DFT results

BaGdCuSe<sub>2</sub>S (Cmcm) was studied in r²SCAN+rVV10, where its unit-cell volume (Z = 4) equals 590.6 Å³.
ZrMn6AlIn4Sn (P-6m2) was studied in PET-OMat-S (machine-learned potential), where its unit cell volume (Z = 1) equals 223.7 Å³.